{"formula": "ordered Ga0.75Al0.25Sb", "sg": "Pm, monoclinic", "case": "V_Sb^0 center (site 4 of 4), 32-atom cell", "xc": "DFT (r2SCAN)", "average displacement of first-nearest-neighbor atoms away from the defect site [Å]": -0.324, "maximum host-atom displacement [Å]": 0.558}
{"formula": "In5Te6", "sg": "C2/m", "case": "neutral Te vacancy (site 1 of 2), 33-atom cell", "xc": "DFT (r2SCAN)", "average displacement of first-nearest-neighbor atoms away from the defect site [Å]": 0.215, "maximum host-atom displacement [Å]": 0.277}